DFT results

| Formula | Space group | Functional | Result |
|---|---|---|---|
| CdHgZn₂Se₄ | I4̄, no. 82 | r2SCAN+D3(BJ) | volume of the unit cell (16 atoms) 404.6 Å³ |
| PdSnSe4 | C2/m | r2SCAN+D3(BJ) | cell volume V (12 atoms) 279.1 Å³ |
| Al₂PSb | R3m, no. 160 | PBEsol | unit cell volume (hexagonal axes) 589.4 Å³; number of formula units Z 6; volume per atom 24.56 Å³ |
| Hg₃ZnTe₄ | R3m, no. 160 | GAM | unit-cell volume (hexagonal axes) 899.4 Å³; number of formula units Z 3; volume per atom 37.48 Å³ |
| Ca₂CuAgNiO₂S₂ | I4̄m2, no. 119 | PET-OMat-S (machine-learned potential) | unit cell volume 275.7 Å³; number of formula units Z 2; volume per atom 15.31 Å³ |
| HfZrRu2Sb2 | P-4m2 | optB88-vdW | unit cell volume (6 atoms) 128.2 Å³; volume per atom 21.37 Å³ |
| Ba2HfTiO6 | Fm-3m | r2SCAN | unit-cell volume 544.0 Å³; number of formula units Z 4 |
| MgLaPdSi₂ | F222, no. 22 | HSE06 | unit cell volume 384.2 Å³; number of formula units Z 4 |
| BeCo₂O₄ | P3̄m1, no. 164 | r2SCAN | cell volume (Z = 2) 113.8 Å³; volume per atom 8.130 Å³ |
| TaW₄Mo₄ | I4/mmm, no. 139 | HSE06 | unit cell volume (18 atoms) 285.1 Å³ |
| PbSnS₂ | C2/m, no. 12 | rev-vdW-DF2 | volume of the conventional unit cell (Z = 4) 407.6 Å³ |
| Cu₂ZnSiTe₄ | I4̄, no. 82 | r2SCAN+rVV10 | cell volume V (16 atoms) 418.7 Å³ |